Simulation summary

Crystal  Space group  Functional  Result
Pt2ZnB  Imma  PET-MAD-S 1.6 (machine-learned potential)  volume of the conventional unit cell (16 atoms) 228.1 Å³
ordered ZnSe0.2Te0.8  Imm2  PET-OMat-S (machine-learned potential)  volume of the conventional unit cell 566.4 Å³; number of atoms in the cell 20
Cs2SnBr4I2  I4/mmm  PBEsol  volume of the conventional unit cell 683.6 Å³; number of formula units Z 2
Cu2GeS3 (copper germanium sulfide)  Imm2  PBEsol  volume of the conventional unit cell 215.7 Å³; number of atoms in the cell 12
TiNiSn (titanium nickel tin)  P6_3/mmc  PBEsol  volume of the conventional unit cell (Z = 2) 92.65 Å³
Sc3NiZn2  P4/mmm  optB88-vdW  volume of the conventional unit cell 105.0 Å³; number of formula units Z 1
Sb3Te5  P2_1/m  r²SCAN+rVV10  volume of the conventional unit cell 1072 Å³; number of atoms in the cell 32; volume per atom 33.50 Å³
trigonal Te  P3121  PBEsol+D3(BJ)  volume of the conventional unit cell 89.75 Å³; number of atoms in the cell 3; volume per atom 29.92 Å³
InBSb2  R3  PBE+D3(BJ)  volume of the conventional unit cell (hexagonal axes) 874.3 Å³; number of atoms in the cell 36
Nb2SiGeSe2  P-4m2  optPBE-vdW  volume of the conventional unit cell 117.8 Å³; number of atoms in the cell 6
Ta4WTiC6  C2/m  PBE  volume of the conventional unit cell (Z = 2) 262.4 Å³
SnGeSi4  P3m1  PBEsol  volume of the conventional unit cell 271.1 Å³; number of formula units Z 2
Be2GeON2  Pmc2_1  r2SCAN  volume of the conventional unit cell 208.3 Å³; number of formula units Z 4
L12 scandium trialuminide  Pm-3m  PBEsol  volume of the conventional unit cell 67.56 Å³; number of atoms in the cell 4
La3Rh2In3  P-62m  PBEsol  volume of the conventional unit cell (8 atoms) 197.4 Å³
BaSr2V2O8  R3m  PET-MAD-S 1.6 (machine-learned potential)  volume of the conventional unit cell (hexagonal axes, Z = 3) 575.0 Å³
Ag (silver)  -  MS-B86bl  volume of the conventional unit cell 68.71 Å³; number of atoms in the cell 4; volume per atom 17.18 Å³
Sc2YAlN4  P3m1  SevenNet-l3i5 (machine-learned potential)  volume of the conventional unit cell (Z = 1) 113.8 Å³
PbSnCdSe3  Imm2  SevenNet-0 (machine-learned potential)  volume of the conventional unit cell 325.6 Å³; number of formula units Z 2; volume per atom 27.14 Å³
Sc4AlGa3O12  R3  SevenNet-l3i5 (machine-learned potential)  volume of the conventional unit cell (hexagonal axes, 60 atoms) 650.4 Å³
braggite (PdPt3S4)  -  r2SCAN  volume of the conventional unit cell 274.6 Å³; number of formula units Z 2
Hf3TiO8  I-42m  PBE+U  volume of the conventional unit cell 268.8 Å³; number of formula units Z 2
BaB2O4  R-3c  r²SCAN+rVV10  volume of the conventional unit cell (hexagonal axes, 126 atoms) 1745 Å³
Ca2Zr3O8  Pm  r2SCAN  volume of the conventional unit cell 509.0 Å³; number of atoms in the cell 39
Sc3Ti13C14  Pm-3m  r2SCAN  volume of the conventional unit cell (Z = 2) 673.8 Å³
Ta2NbRh  Fm-3m  r2SCAN  volume of the conventional unit cell (Z = 4) 266.1 Å³
MgBeIn2Te5  P1  r2SCAN  volume of the conventional unit cell (Z = 1) 297.4 Å³
TlCu4S3  P4/mmm  PET-OMAD-S (machine-learned potential)  volume of the conventional unit cell (8 atoms) 133.9 Å³; volume per atom 16.73 Å³
fcc antimony  Fm-3m  vdW-DF-C09  volume of the conventional unit cell (4 atoms) 108.5 Å³; volume per atom 27.13 Å³
CuCrVS4  Imma  r2SCAN  volume of the conventional unit cell 478.0 Å³; number of formula units Z 4
ZnMnTe2  Cm  MACE-MPA-0 (machine-learned potential)  volume of the conventional unit cell (8 atoms) 251.2 Å³
CsMo3O9  C2/m  r²SCAN+U  volume of the conventional unit cell (52 atoms) 810.2 Å³; volume per atom 15.58 Å³